First-principles data

Q: What does DFT (r2SCAN) give for monoclinic TlCdO5P (No. 15)?
A: The Tl 6s orbital occupancy per atom is 0.8, the DOS-weighted average of E − E_VBM over occupied Tl 6s states is -5.52 eV, the Tl 6p orbital occupancy per atom is 0.7, the DOS-weighted average of E − E_VBM over occupied Tl 6p states is -4.10 eV, the Cd 4d orbital occupancy per atom is 9.9 and the DOS-weighted average of E − E_VBM over occupied Cd 4d states is -6.74 eV.

Q: What does DFT (r2SCAN) give for Ti5Ge2Sb (I4/mcm)?
A: The Sb 5s orbital occupancy per atom is 1.5, the mean energy of the filled antimony 5s states measured from the Fermi level is -10.32 eV, the Sb 5p orbital occupancy per atom is 3.8 and the mean energy of the filled antimony 5p states measured from the Fermi level is -3.70 eV.

Task: estimate the DFT (r2SCAN) result for tetragonal manganese cobalt platinum nitride MnCo2PtN (No. 123).
Answer: Mn 3d orbital occupancy per atom 5.5, mean energy of the filled manganese 3d states measured from the Fermi level -2.87 eV, Co 3d orbital occupancy per atom 7.6, mean energy of the filled cobalt 3d states measured from the Fermi level -2.47 eV, Pt 5d orbital occupancy per atom 9.2 and mean energy of the filled platinum 5d states measured from the Fermi level -3.16 eV

Task: estimate the DFT (r2SCAN) result for tetragonal intermetallic Zr2TiPd9 (No. 123).
Answer: Zr 4d orbital occupancy per atom 2.8, mean energy of the filled zirconium 4d states measured from the Fermi level -3.92 eV, Ti 3d orbital occupancy per atom 2.6, mean energy of the filled titanium 3d states measured from the Fermi level -3.00 eV, Pd 4d orbital occupancy per atom 9.3 and mean energy of the filled palladium 4d states measured from the Fermi level -3.94 eV

Q: What does DFT (r2SCAN) give for orthorhombic calcium palladium nitride Ca3PdN (No. 51)?
A: The Pd 4d orbital occupancy per atom is 9.7, the mean energy of the filled palladium 4d states measured from the Fermi level is -2.52 eV, the N 2p orbital occupancy per atom is 4.9 and the mean energy of the filled nitrogen 2p states measured from the Fermi level is -2.26 eV.

Q: What does DFT (r2SCAN) give for monoclinic sodium copper manganese sulfide Na2Cu2MnS4 (No. 12)?
A: The Cu 3d orbital occupancy per atom is 9.6, the mean energy of the filled copper 3d states measured from the Fermi level is -2.42 eV, the Mn 3d orbital occupancy per atom is 5.3, the mean energy of the filled manganese 3d states measured from the Fermi level is -3.36 eV, the S 3p orbital occupancy per atom is 5.0 and the mean energy of the filled sulfur 3p states measured from the Fermi level is -3.27 eV.

Q: What does DFT (r2SCAN) give for Am(BH4)2 (Fdd2)?
A: The Am 6d orbital occupancy per atom is 1.2, the DOS-weighted average of E − E_VBM over occupied Am 6d states is -6.72 eV, the Am 5f orbital occupancy per atom is 6.9, the DOS-weighted average of E − E_VBM over occupied Am 5f states is -0.39 eV, the B 2p orbital occupancy per atom is 2.6 and the DOS-weighted average of E − E_VBM over occupied B 2p states is -5.46 eV.

Q: What does DFT (r2SCAN) give for tetragonal barium zinc gallium phosphide BaZn2GaP (No. 107)?
A: The Ba 5p orbital occupancy per atom is 6.0, the mean energy of the filled barium 5p states measured from the Fermi level is -13.87 eV, the Zn 3d orbital occupancy per atom is 10, the mean energy of the filled zinc 3d states measured from the Fermi level is -7.72 eV, the Ga 4s orbital occupancy per atom is 1.5 and the mean energy of the filled gallium 4s states measured from the Fermi level is -6.86 eV.

Q: What does DFT (r2SCAN) give for hexagonal scandium niobium carbide ScNbC2 (No. 194)?
A: The Sc 3d orbital occupancy per atom is 1.9, the Nb 4d orbital occupancy per atom is 3.8, the C 2p orbital occupancy per atom is 3.2 and the mean energy of the filled carbon 2p states measured from the Fermi level is -2.98 eV.

Task: estimate the r²SCAN+rVV10 result for triclinic C28H22Cl2N2 (No. 2).
Answer: C 2p orbital occupancy per atom 2.7, DOS-weighted average of E − E_VBM over occupied C 2p states -5.46 eV, H 1s orbital occupancy per atom 0.6, DOS-weighted average of E − E_VBM over occupied H 1s states -6.59 eV, N 2p orbital occupancy per atom 3.0 and DOS-weighted average of E − E_VBM over occupied N 2p states -7.02 eV

Task: estimate the DFT (r2SCAN) result for orthorhombic lutetium palladium telluride Lu7Pd2Te2 (No. 44).
Answer: Lu 5d orbital occupancy per atom 2.1, mean energy of the filled lutetium 5d states measured from the Fermi level -2.14 eV, Lu 4f orbital occupancy per atom 14, mean energy of the filled lutetium 4f states measured from the Fermi level -5.38 eV, Pd 4d orbital occupancy per atom 9.2 and mean energy of the filled palladium 4d states measured from the Fermi level -3.83 eV

Task: estimate the r²SCAN+U result for monoclinic cerium cobalt chromium oxide CeCoCr2O8 (No. 8).
Answer: Cr 3d orbital occupancy per atom 3.9, DOS-weighted average of E − E_VBM over occupied Cr 3d states -5.68 eV, O 2p orbital occupancy per atom 4.7 and DOS-weighted average of E − E_VBM over occupied O 2p states -4.58 eV

Q: What does r²SCAN+U give for SrCuZn(PO4)2 (P-1)?
A: The Cu 3d orbital occupancy per atom is 9.2, the DOS-weighted average of E − E_VBM over occupied Cu 3d states is -3.14 eV, the Zn 3d orbital occupancy per atom is 9.9, the DOS-weighted average of E − E_VBM over occupied Zn 3d states is -4.35 eV, the P 3p orbital occupancy per atom is 1.0 and the DOS-weighted average of E − E_VBM over occupied P 3p states is -5.12 eV.

Task: estimate the DFT (r2SCAN) result for RbPtAtO6 (P312).
Answer: Rb 4p orbital occupancy per atom 6.0, DOS-weighted average of E − E_VBM over occupied Rb 4p states -8.61 eV, Pt 5d orbital occupancy per atom 7.4, DOS-weighted average of E − E_VBM over occupied Pt 5d states -3.93 eV, At 6p orbital occupancy per atom 1.7 and DOS-weighted average of E − E_VBM over occupied At 6p states -5.84 eV

Q: What does r²SCAN+rVV10 give for triclinic PdTeICl (No. 2)?
A: The I 5p orbital occupancy per atom is 5.2, the DOS-weighted average of E − E_VBM over occupied I 5p states is -2.56 eV, the Cl 3p orbital occupancy per atom is 5.4 and the DOS-weighted average of E − E_VBM over occupied Cl 3p states is -2.99 eV.

Q: What does DFT (r2SCAN) give for tetragonal intermetallic Nb2W3 (No. 139)?
A: The Nb 4d orbital occupancy per atom is 4.2, the mean energy of the filled niobium 4d states measured from the Fermi level is -2.24 eV, the W 5d orbital occupancy per atom is 4.9 and the mean energy of the filled tungsten 5d states measured from the Fermi level is -2.28 eV.

Q: What does r²SCAN+rVV10 give for trigonal magnesium indium telluride Mg2In2Te5 (No. 164)?
A: The In 5s orbital occupancy per atom is 1.1, the DOS-weighted average of E − E_VBM over occupied In 5s states is -6.25 eV, the In 5p orbital occupancy per atom is 1.7, the Te 5s orbital occupancy per atom is 1.8, the DOS-weighted average of E − E_VBM over occupied Te 5s states is -10.75 eV and the Te 5p orbital occupancy per atom is 4.7.

Q: What does DFT (r2SCAN) give for tetragonal ordered Hf2Sn0.5Si0.5 (No. 124)?
A: The Hf 5d orbital occupancy per atom is 3.1, the mean energy of the filled hafnium 5d states measured from the Fermi level is -1.60 eV, the Sn 5s orbital occupancy per atom is 1.2, the mean energy of the filled tin 5s states measured from the Fermi level is -8.30 eV, the Sn 5p orbital occupancy per atom is 3.0 and the mean energy of the filled tin 5p states measured from the Fermi level is -3.35 eV.

Q: What does r²SCAN+rVV10 give for PbGdCuSe3 (Cmcm)?
A: The Cu 3d orbital occupancy per atom is 9.7, the DOS-weighted average of E − E_VBM over occupied Cu 3d states is -1.89 eV, the Se 4p orbital occupancy per atom is 4.7 and the DOS-weighted average of E − E_VBM over occupied Se 4p states is -2.67 eV.

Task: estimate the DFT (r2SCAN) result for γ-UO3 (No. 141).
Answer: U 6d orbital occupancy per atom 1.6, DOS-weighted average of E − E_VBM over occupied U 6d states -3.15 eV, U 5f orbital occupancy per atom 2.5, DOS-weighted average of E − E_VBM over occupied U 5f states -1.73 eV, O 2p orbital occupancy per atom 4.4 and DOS-weighted average of E − E_VBM over occupied O 2p states -2.21 eV

Task: estimate the DFT (r2SCAN) result for Ag15ZnIn4 (P4/mmm).
Answer: In 5p orbital occupancy per atom 2.6 and mean energy of the filled indium 5p states measured from the Fermi level -3.36 eV

Task: estimate the DFT (r2SCAN) result for tetragonal CuSbOS (No. 129).
Answer: O 2p orbital occupancy per atom 4.9, DOS-weighted average of E − E_VBM over occupied O 2p states -5.89 eV, S 3p orbital occupancy per atom 4.9 and DOS-weighted average of E − E_VBM over occupied S 3p states -3.93 eV

Q: What does DFT (r2SCAN) give for monoclinic CsHSeO4 (No. 14)?
A: The Cs 5p orbital occupancy per atom is 6.0, the DOS-weighted average of E − E_VBM over occupied Cs 5p states is -5.21 eV, the H 1s orbital occupancy per atom is 0.4, the DOS-weighted average of E − E_VBM over occupied H 1s states is -6.92 eV, the Se 4p orbital occupancy per atom is 1.5 and the DOS-weighted average of E − E_VBM over occupied Se 4p states is -4.92 eV.

Q: What does DFT (r2SCAN) give for rhombohedral HfNbP3O12 (No. 161)?
A: The O 2p orbital occupancy per atom is 5.0 and the DOS-weighted average of E − E_VBM over occupied O 2p states is -2.80 eV.